{"compound": "3R-copper(I) gallium oxide", "method": "DFT-LDA", "unit cell volume (hexagonal axes) [Å³]": 126.3, "number of formula units Z": 3}